Calculated properties

formula	symmetry	functional	result
Pb3Se4	Pbam	r²SCAN-L	volume of the conventional unit cell 427.3 Å³; number of atoms in the cell 14
Cu7Pb	Fm-3m	r²SCAN-L	volume of the conventional unit cell 435.3 Å³; number of atoms in the cell 32
MoTiC2	P-3m1	SevenNet-0 (machine-learned potential)	volume of the conventional unit cell 42.38 Å³; number of atoms in the cell 4
Al4BAs4Sb	R3m	r²SCAN	volume of the conventional unit cell (hexagonal axes) 670.6 Å³; number of atoms in the cell 30
BaCu2	P6/mmm	optB88-vdW	volume of the conventional unit cell 74.09 Å³; number of formula units Z 1
CaPt2InSn	P4/nmm	r²SCAN	volume of the conventional unit cell 221.8 Å³; number of atoms in the cell 10
TiSi3O8	C2/m	rigid-ion Morse (force field)	volume of the conventional unit cell 212.4 Å³; number of atoms in the cell 24
Ca3BiN	P63/mmc	r²SCAN+rVV10	volume of the conventional unit cell (10 atoms) 245.3 Å³